{"formula": "FeTiP", "sg": "P2_1/m", "xc": "DFT-r2SCAN", "energy above the ground-state hull [meV per atom]": 21, "energy of cohesion [eV atom⁻¹]": 5.23, "total density of states (TDOS) at E_F [per eV per atom]": 0.49, "γ_band [mJ/(mol K²)]": 3.51, "density [g/cm3]": 5.95}
{"formula": "GaCu4Ca", "sg": "Cmmm", "xc": "DFT-r2SCAN", "energy above the ground-state hull [meV per atom]": 0.0, "energy of cohesion [eV atom⁻¹]": 3.63, "total density of states (TDOS) at E_F [per eV per atom]": 0.41, "γ_band [mJ/(mol K²)]": 5.76, "density [g/cm3]": 6.60}
{"formula": "Co9ZrHf2", "sg": "R-3m", "xc": "DFT-r2SCAN", "energy above the ground-state hull [meV per atom]": 43, "energy of cohesion [eV atom⁻¹]": 5.27, "total density of states (TDOS) at E_F [per eV per atom]": 1.01, "γ_band [mJ/(mol K²)]": 28.7, "density [g/cm3]": 10.28, "formation enthalpy with spin-orbit coupling [eV atom⁻¹]": -0.194}
{"formula": "TiTaN2", "sg": "Pmc2_1", "xc": "PBEsol+DMFT", "electronic specific heat coefficient [mJ/(mol K²)]": 4.620}
{"formula": "RbBa3TaO6", "sg": "R-3c", "xc": "r2SCAN, quasi-harmonic to first order, at constant pressure, with the electrons' part, if any", "r2SCAN-calculated heat capacity Cp at 300 K [J/(mol K)]": 241}
{"formula": "AlAu2Ti (1 1 0)", "sg": "P4/mmm", "case": "d_slab = 8.6 Å", "xc": "PBEsol+DMFT", "electronic specific heat coefficient [mJ/(mol K²)]": 24.436}
{"formula": "Nb7S12", "sg": "C2/m", "xc": "PBEsol+DMFT", "electronic specific heat coefficient [mJ/(mol K²)]": 54.89}
{"formula": "V3Ag2S6Se", "sg": "P-62m", "xc": "PBEsol+DMFT", "electronic specific heat coefficient [mJ/(mol K²)]": 18.17}
{"formula": "Ti2CoS4 (0 0 1)", "sg": "C2/m", "case": "d_slab = 5.1 Å", "xc": "PBEsol+DMFT", "electronic specific heat coefficient [mJ/(mol K²)]": 10.885}
{"formula": "Fe2Ni5Ga", "sg": "P4/mmm", "xc": "r2SCAN, harmonic", "r2SCAN ratio of the top to the bottom of the first phonon gap (1 if gapless)": 1, "phonon zero-point energy computed with the r2SCAN functional [meV per atom]": 36.7, "r2SCAN vibrational entropy at 298 K [J/(mol K)]": 227.2}
{"formula": "Cu3Ag5", "sg": "P4mm", "xc": "DFT-r2SCAN", "energy above the ground-state hull [meV per atom]": 71, "energy of cohesion [eV atom⁻¹]": 3.18, "total density of states (TDOS) at E_F [per eV per atom]": 0.27, "γ_band [mJ/(mol K²)]": 5.12, "density [g/cm3]": 10.03}
{"formula": "Ga6V10N", "sg": "P-31m", "xc": "DFT-r2SCAN", "energy above the ground-state hull [meV per atom]": 0.0, "energy of cohesion [eV atom⁻¹]": 4.47, "total density of states (TDOS) at E_F [per eV per atom]": 0.43, "γ_band [mJ/(mol K²)]": 17.2, "density [g/cm3]": 6.97}
{"formula": "Ba2Ga3Si", "sg": "Fmmm", "xc": "DFT-r2SCAN", "energy above the ground-state hull [meV per atom]": 0.0, "energy of cohesion [eV atom⁻¹]": 3.46, "total density of states (TDOS) at E_F [per eV per atom]": 0.40, "γ_band [mJ/(mol K²)]": 5.70, "density [g/cm3]": 5.09}
{"formula": "MnTiYGe2", "sg": "I-4m2", "xc": "DFT-r2SCAN", "energy above the ground-state hull [meV per atom]": 54, "energy of cohesion [eV atom⁻¹]": 4.64, "total density of states (TDOS) at E_F [per eV per atom]": 0.44, "γ_band [mJ/(mol K²)]": 5.15, "density [g/cm3]": 6.04}
{"formula": "Pt2NiLa3", "sg": "Pnma", "xc": "DFT-r2SCAN", "energy above the ground-state hull [meV per atom]": 22, "energy of cohesion [eV atom⁻¹]": 5.55, "total density of states (TDOS) at E_F [per eV per atom]": 0.69, "γ_band [mJ/(mol K²)]": 9.84, "density [g/cm3]": 9.60, "formation enthalpy with spin-orbit coupling [eV atom⁻¹]": -0.898}
{"formula": "B2 CsI", "case": "under 2 GPa", "xc": "DFT-PBEsol", "isotropically averaged linear thermal expansion coefficient (TEC) at 300 K [10⁻⁶/K]": 26.94, "mean Gruneisen parameter ⟨γ⟩ (300 K)": 1.812, "heat capacity at constant pressure (300 K) [J/(mol K)]": 51.66, "entropy (298.15 K) [J/(mol K)]": 111.74, "measured": "CsI (Pm-3m) at ambient pressure: Grüneisen parameter = 2.01, heat capacity = 52.2 J/(mol K), standard entropy = 123.1 J/(mol K) (298 K); CsI (cubic, Pm-3m) at ambient pressure: linear thermal expansion coefficient = 50 10⁻⁶/K (single crystal)"}